Calculated properties

We ran r2SCAN+DMFT at 600 K with a fixed double counting on TaReSi (Ima2, no. 46) and found that its smaller of the magnetic-ion shares of the valence and conduction band edge states in DMFT, taken as 0 when no gap exists or a wide band sets it is 0.00 %.

When Ca3Ge2Si2 (C2/m, no. 12) is calculated with r²SCAN, the ρλ product along the least favorable axis is 75.3 ×10⁻¹⁶ Ω m².

We ran r2SCAN with HSE06 band edges on F vacancy in BaY2Si2O7F2 (P-1) (site 2i at 0.35 0.48 0.07) (remark: further charges may be stable) and found that its zero-phonon energy for hole capture at a centre of charge 0 is 5.34 eV, its avg. phonon energy (h⁺ capture at q = 0) is 39 meV and its Eem (radiative h⁺ capture, initial charge 0) is 3.61 eV.

When O vacancy in Sr6ScAl(BO3)6 (R-3) (site 18f at 0.01 0.26 0.19) is calculated with DD-RSH-CAM, the transition level (+2/0) above Ev is 5.43 eV, the transition level (+2/0) below Ec is 3.62 eV, the acceptor level (0/-1) above Ev is 7.70 eV, the acceptor level (0/-1) below Ec is 1.34 eV, the double acceptor level (-1/-2) above Ev is 8.13 eV and the double acceptor level (-1/-2) below Ec is 0.91 eV.

We ran r²SCAN on the (1 0 2) face of Ru2Nb3O10 (P42/mnm, no. 136) and found that its γ_surf is 1.4 J/m^2.

We ran PET-OMAD-S (machine-learned potential) on YWO4 (Cmmm, no. 65) ((001) in-plane biaxial strain of -3%, no out-of-plane cell relaxation) and found that its lowest Γ-point phonon frequency excluding acoustic modes (imaginary reported as negative) is -110.3 cm-1.

When Mg2MnTaN4 (P2/m, no. 10) is calculated with r²SCAN, the net magnetic moment μ is 0.5 μ_B/atom.

When MnCo5Al6 (Cmmm) is calculated with r²SCAN, the elongation of the equilibrium crystal habit is 1.02, the flatness of the equilibrium crystal shape is 1, the weighted surface energy of the Wulff shape is 2.13 J/m^2, the energy of formation for a particle 5 nanometres in size is -0.267 eV per atom and the degree of sphericity of the equilibrium crystal habit is 0.93.

We ran GGA-PBEsol on Pb_{Ag} in cesium silver bismuth chloride double perovskite (Fm-3m, no. 225) (1 in every 4 substituted) (remark: doubtful) and found that its ΔE_sub is 0.4 eV.

When GaAl2BP4 (R3m) is calculated with DD-RSH-CAM, the calculated lowest direct bandgap is 1.980 eV.

We ran r²SCAN on TaCoIr (P63/mmc, no. 194) and found that its wavelength of the reflectance dip is 540 nm and its R at the reflectance dip is 52 %.

We ran r²SCAN on Sc2Ni2Ag (P4/mbm) and found that its ρλ product along the least favorable axis is 12.4 ×10⁻¹⁶ Ω m².

We ran r²SCAN on CaMg2Ru (Cmcm, no. 63) and found that its unsigned quadrupole coupling constant (QCC) of Mg is 7.43 MHz, its highest Mg NQR frequency is 2.15 MHz, its principal component of the electric field gradient at the ruthenium site is -2.96 ×10²¹ V/m², its Ru-site field-gradient asymmetry parameter is 0.85, its unsigned quadrupole coupling constant (QCC) of Ru is 32.9 MHz and its highest Ru NQR frequency is 8.93 MHz.

We ran r²SCAN on AgAu5Sn (C2/c, no. 15) and found that its orbital-resolved DOS at EF for Ag 4d (eV⁻¹ per Ag atom) is 0.036, its orbital-resolved DOS at EF for Au 5d (eV⁻¹ per Au atom) is 0.067, its orbital-resolved DOS at EF for Sn 5s (eV⁻¹ per Sn atom) is 0.085 and its orbital-resolved DOS at EF for Sn 5p (eV⁻¹ per Sn atom) is 0.39.

We ran HSE on conduction-band electrons in xenotime thulium orthophosphate and found that its Seebeck coefficient at 900 K and a carrier concentration of 1e+18 cm⁻³ is -744 uV/K, its Seebeck coefficient at 900 K and a carrier concentration of 1e+19 cm⁻³ is -546 uV/K, its Seebeck coefficient at 900 K and a carrier concentration of 1e+20 cm⁻³ is -356 uV/K and its Seebeck coefficient at 900 K and a carrier concentration of 1e+21 cm⁻³ is -193 uV/K.

When Sr2AuSn (P21/m) is calculated with r²SCAN, the principal component of the electric field gradient at the tin site is -10.2 ×10²¹ V/m² and the Sn-site field-gradient asymmetry parameter is 0.64.

When 3R-tantalum(IV) sulfide is calculated with HSE, the largest sphere-integrated Ta moment magnitude is 0.38 μB.

We ran r²SCAN on Bi6CrO12 (R-3, no. 148) and found that its energy above the ground-state hull is 141 meV per atom, its cohesive energy Ec is 4.01 eV per atom, its crystallographic density Dx is 8.92 g/cm^3 and its heat of formation with spin-orbit effects included is -1.168 eV per atom.

When Sn2O(CO3) (P212121) is calculated with r²SCAN, the effective hole mass parallel to a is 3.5 mₑ, the hole mass parallel to the c-axis is 4.8 mₑ and the mh* along b is 8.0 mₑ.

When FePt3 (I4/mmm, no. 139) is calculated with r²SCAN, the calculated band gap with SOC is 0.00 eV.

When amorphous Zr55Ti25Hf20 oxide is calculated with r2SCAN+rVV10 (remark: a learned potential made the glass), the electronic dielectric constant is 4.90 and the static dielectric constant (electronic + ionic) is 24.2.

When kesterite Ag2ZnGeS4 (I-4, no. 82) (temperature: 900, bands: hse06, carriers: electrons, doping: 19) is calculated with strained cells' levels (r2SCAN, without spin-orbit coupling), the conduction-band deformation potential is 5.5 eV.

When the (2 1 1) face of Sn5O6 (P21/c, no. 14) is calculated with r²SCAN, the γ_surf is 0.5 J/m^2.

When Ti2TaS6 (P-31m, no. 162) is calculated with r2SCAN+rVV10, the absorption cross section per particle volume (C_abs/V) for a small sphere immersed in water, 400 to 700 nm is 18 μm²/μm³ and the absorption cross section per particle volume (C_abs/V) for a small sphere immersed in water, 700 to 1350 nm is 5.0 μm²/μm³.

We ran r²SCAN on Na2Li2P2S6 (C2/m, no. 12) and found that its energy above the ground-state hull is 18 meV per atom, its cohesive energy Ec is 3.48 eV per atom and its crystallographic density Dx is 2.05 g/cm^3.

When GdCoPbSi2 (Aem2, no. 39) (under an applied pressure of 7.5 GPa) is calculated with HSE, the volume is 18 Å³/atom.

When lindgrenite (Cu3Mo2O8(OH)2) is calculated with HSE, the largest sphere-integrated Cu moment magnitude is 0.77 μB.

We ran r2SCAN with spin–orbit coupling on Rb2Tl2PdO6 (C2/m, no. 12) and found that its VB spin splitting is 0.00 meV, its valence-band linear Rashba/Dresselhaus spin-splitting coefficient is 0.00 eV Å, its SOC-induced conduction-band spin splitting is 0.00 meV and its spin-splitting parameter α of the conduction band is 0.00 eV Å.

When Li5AgSe3 (C2/c, no. 15) is calculated with r²SCAN, the electron effective mass at 9° from the normal to the ab plane is 0.24 mₑ and the electron mass transverse to that direction is 0.30 mₑ.

When Ag3Au4Sn (I4/mmm, no. 139) is calculated with r²SCAN, the formation energy per atom is 0.0 eV per atom.

When SrNi2TeO6 (R3, no. 146) is calculated with HSE, the calculated largest energy gap near the Fermi level is 3.559 eV, the calculated E_LUMO − E_HOMO is 3.559 eV and the largest on-site spin moment is 1.702 μB.

When In28.6W7.1O64.3 glass is calculated with r2SCAN+rVV10 (remark: a learned potential made the glass), the dens. is 6.841 g/cm^3, the E is 85.933 GPa, the mean cationic coordination number ⟨CN⟩ is 5.567, the mean nearest-neighbour bond distance is 2.098 Å and the formation energy relative to the pure elements is -1.915 eV per atom.